Calculated properties

* InP3Rb6S14 [C2/c]: r²SCAN+rVV10 calculated electronic band gap 2.40 eV
* Hf2N2O(0 1 0) surface [P21/m], slab thickness = 3.4 Å: r²SCAN calculated electronic band gap 2.54 eV
* La5Pd2In [I4/mcm]: r²SCAN calculated electronic band gap 0.00 eV
* Hg2S2SnTe [I4/mmm], at 1.5 GPa: HSE06 calculated electronic band gap 0.00 eV
* Cs5NaH4F2 [Cmmm]: HSE06 calculated electronic band gap 3.61 eV
* CdO3Te [Pbca]: HSE06 calculated electronic band gap 4.79 eV; vs lab value: CdO3Te (phase not stated): band gap = 3.9 eV (direct)
* C15H13ClN4O2 [P-1]: HSE06 calculated electronic band gap 3.38 eV
* BeNa2Se4Si [Pc]: r²SCAN calculated electronic band gap 3.34 eV
* As3BiTi2 [Fmm2]: HISS calculated electronic band gap 0.00 eV
* HLi [P63/mmc]: optB88-vdW calculated electronic band gap 2.38 eV
* Zr4C2Bi [R-3m]: r²SCAN calculated electronic band gap 0.00 eV
* AlBi3Mo2O12 [C2/c]: HSE06 calculated electronic band gap 3.79 eV
* As2Se2Te [R3m]: HSE06 calculated electronic band gap 0.86 eV; vs lab value: As2Se2Te (amorphous): optical gap = 1.01 eV (optical absorption edge)
* AgF5GaLi [C2/c]: HSE06 calculated electronic band gap 4.64 eV
* Ga8P4As3Sb [P3m1]: r²SCAN-L (remark: doubtful: the gap is so narrow that the bands may be crossed or inverted) calculated electronic band gap 0.03 eV
* AgAmCl6Fr2 [Fm-3m]: HSE06 calculated electronic band gap 2.43 eV